Computed values

Calculations on Fe5Ir7 (Cmmm) with GGA-PBEsol (remark: not the ground state) yield a volume of the unit cell of 305.3 Å³ and a number of atoms in the cell of 24. Calculations on BaIrZn3 (I4mm) with r²SCAN yield a volume of the unit cell of 217.8 Å³, a number of formula units Z of 2 and a volume per atom of 21.78 Å³. With r²SCAN+U+rVV10, we obtain for CsZnCrCl6 (P312) a volume of the unit cell (Z = 1) of 261.2 Å³. Calculations on BiIn3O6 (R3) with r²SCAN yield a volume of the unit cell (hexagonal axes) of 407.1 Å³ and a number of formula units Z of 3. With GGA-PBEsol, we obtain for Pb4CdS3Se2 (R3m) a volume of the unit cell (hexagonal axes, 30 atoms) of 763.4 Å³ and a volume per atom of 25.45 Å³. Calculations on Ba17GaCr12S36 (P1) with HSE yield a volume of the unit cell (66 atoms) of 1566 Å³. Calculations on TaZr2 (P6/mmm) with SevenNet-0 (machine-learned potential) yield a volume of the unit cell (Z = 1) of 63.03 Å³. Calculations on MgPb3S4 (R-3m) with SevenNet-l3i5 (machine-learned potential) yield a volume of the unit cell (hexagonal axes) of 593.4 Å³, a number of atoms in the cell of 24 and a volume per atom of 24.72 Å³. Calculations on CoNi5Mg2C2 (I4/mmm) with r²SCAN (remark: doubtful: the cells may be in different spin or electronic states, so their differences needn't come from the stated change) yield a volume of the unit cell of 216.7 Å³ and a number of formula units Z of 2. With LAK, we obtain for SnZr2CGe2 (I-4m2) a volume of the unit cell of 297.5 Å³ and a number of formula units Z of 2. With r²SCAN, we obtain for Zn3BN3 (P63/m) a volume of the unit cell (Z = 2) of 170.2 Å³ and a volume per atom of 12.16 Å³. Calculations on NbVPd10 (C2/m) with r²SCAN yield a volume of the unit cell of 360.2 Å³, a number of atoms in the cell of 24 and a volume per atom of 15.01 Å³.